First-principles data

| formula | symmetry | system | functional | remark | result |
|---|---|---|---|---|---|
| Ru2Ga3 | No. 139 | uniaxially strained by +1.5% along [100], zero transverse strain | DFT-r2SCAN | - | lowest ω_opt(Γ) (< 0 if imaginary) 104.8 cm⁻¹ |
| NbNiAs | No. 62 | - | r2SCAN with spin–orbit coupling | The undoped crystal's own electrons and holes change the coefficient by 10 μV/K or more up to 10²¹ per cm³ at 300 K, up to 10²¹ at 600 K and up to 10²¹ at 900 K, and the second set's often at heavier doping and lower temperature too. Those values, of which some even have their sign reversed, hang on the overlap, and on giving electrons and holes the same relaxation time. r2SCAN can close a real gap. HSE06 gives these bands no gap | intrinsic Saa(300 K) 10 μV K⁻¹; intrinsic Saa(600 K) 1 μV K⁻¹; intrinsic Saa(900 K) -4 μV K⁻¹; undoped b-axis Seebeck coefficient at room temperature 3 μV K⁻¹; undoped b-axis Seebeck coefficient at 600 K -13 μV K⁻¹; undoped b-axis Seebeck coefficient at 900 K -20 μV K⁻¹ |